First-principles data

Compound & Space group & Case & Functional & Remark & Result \\
\hline
PtPd₃Tl₂S₆ & P3̄m1, trigonal & - & r2SCAN shifted to the HSE06 gap & - & n(E ⊥ c) at 589 nm 4.76; refractive index at 589 nm for light polarized along c 4.56 \\
PtSSe & C2/m, monoclinic & two-dimensional crystal, 2-layer stack & r2SCAN+D3(BJ) & - & cleavage energy Ecl 0.45 J m-2 \\
C₂₁H₁₄N₂O & P2₁, monoclinic & - & r2SCAN+rVV10 & - & energy separation between the two highest valence bands 0.05 eV \\
amorphous La41Si40Zr19 oxide & - & - & r2SCAN+rVV10 & a learned potential made the glass & dens. 4.837 g/cm³; E 89.555 GPa; avg. CN of cations 5.785; average bond length d_avg 2.196 Å; ΔEf -3.475 eV/atom \\
AlZnON & Pca2₁, orthorhombic & hole-type charge carriers & HSE06 with spin–orbit coupling & - & highest power factor normalised by the relaxation time at room temperature 18 ×10¹⁰ W/(m K² s); highest power factor normalised by the relaxation time at 600 K 36 ×10¹⁰ W/(m K² s); highest power factor normalised by the relaxation time at 900 K 49 ×10¹⁰ W/(m K² s) \\
ZrAgTeO₆ & C2/c, monoclinic & - & DFT-HSE06 & - & maximum absolute site-projected moment within Ag spheres 0.54 μB \\
CuYS₂ & R3̄m, rhombohedral & - & r2SCAN+rVV10 & - & ab-plane effective electron mass 0.62 m0; electron mass parallel to the c-axis 1.2 m0 \\
GdLa₅N₆ & P1, triclinic & - & DFT-r2SCAN & - & electron band mass 0.90 m0 \\
ZnAl₂Ga₂RuSc₃ & Amm2, orthorhombic & - & DFT-r2SCAN & - & bulk modulus K 102 GPa \\
Na3Tl(PO4)2 & C2/m & - & r2SCAN shifted to the HSE06 gap & - & refractive index at 589 nm at 33° to the c axis 1.71; index of refraction for b-polarized light (589 nm) 1.73; refractive index n at 32° from [100] (λ = 589 nm) 1.78 \\
SmSbO4 & P21/c & - & DFT-r2SCAN & - & energy separation between the two highest valence bands 0.00 eV \\
Ni₄YGe & Cmmm, orthorhombic & - & DFT-r2SCAN & - & single-crystal elastic constant C44 54.8 GPa; single-crystal elastic constant C55 87.5 GPa; single-crystal elastic constant C66 64.0 GPa \\
Co₂N (010) & Pnnm, orthorhombic & top layer a half layer of N, then Co & DFT-r2SCAN & - & surface energy per unit area 1.60 J m-2 \\
C₁₈H₁₆Cl₂N₄Pd & P1̄, triclinic & - & r2SCAN+D3(BJ) & doubtful & electron band mass 8.29 m0 \\
Hf₂N & R3̄m, rhombohedral & - & optPBE-vdW & - & electronic density of states near the Fermi level (within about 0.2 eV) 0.757 states/eV per atom; average vF 3.679 10⁵ m/s; energy relative to the P3̄m1 phase 82.58 meV atom⁻¹ \\
Fe₁₂Ca₂As₇ & Pm, monoclinic & - & DFT-r2SCAN & - & calculated band gap 0.00 eV \\